Computed values

1. Tl2K2CsH5 (C2/m): r²SCAN cell volume 459.6 Å³, number of atoms in the cell 20